r2SCAN+rVV10 predicts that trigonal Cl6InKPa [P-31c] has a conventional cell volume (Z = 2) of 603.5 Å³.

vdW-DF2 gives tetragonal BeTe3 [P-421m] a conventional cell volume of 278.8 Å³ and a number of formula units Z of 2.

DFT-r2SCAN predicts that trigonal Al2As3Ga3Te3 [P31m] has a conventional cell volume (Z = 1) of 294.5 Å³ and a volume per atom of 26.77 Å³.

r2SCAN+D4 gives triclinic F4O4P3Sb [P1] a conventional cell volume (12 atoms) of 187.9 Å³.